Simulation summary

| crystal | symmetry | theory | energy offset between the first and second valence bands [eV] |
|---|---|---|---|
| monoclinic Zr(C$_2$O$_4$)(OH)$_2$ | C2/c | r2SCAN | 0.11 |